formula; space group; theory; reflectance (λ = 450 nm) [%]; reflectance (λ = 550 nm) [%]; reflectance (λ = 633 nm) [%]; reflectance (λ = 650 nm) [%]
Co3ZnZr3; Cmcm; r²SCAN; 56; 59; 59; 59
CuNbTi2; P4/mmm; r²SCAN; 54; 58; 60; 60
Ga2Sn; I4/mmm; r²SCAN; 91; 90; 91; 90
SSbSc2; R-3m; r²SCAN; 41; 39; 36; 36
AgAl4Zn3; C2/m; r²SCAN; 86; 85; 84; 84
NiYZn; P-62m; r²SCAN; 56; 53; 57; 58
VZnZr2; P4/mmm; r²SCAN; 49; 49; 51; 52
Pd6Ga2P; P-62m; r²SCAN; 52; 61; 54; 51
Pd2RhY4; R-3m; r²SCAN; 39; 45; 53; 54
Cd2RhSr; Cmcm; r²SCAN; 59; 60; 63; 64
VMnB4; P6/mmm; r²SCAN; 51; 50; 53; 54
Ni2Si3Ti; I4/mmm; r²SCAN; 52; 53; 54; 55
La4PtGa3; Pmm2; r²SCAN; 50; 55; 56; 56
NiPSe; P2_13; r²SCAN; 51; 48; 43; 43
SrLaNi2; Amm2; r²SCAN; 53; 52; 52; 52
As2CaLaPt2; P-3m1; r²SCAN; 32; 35; 44; 46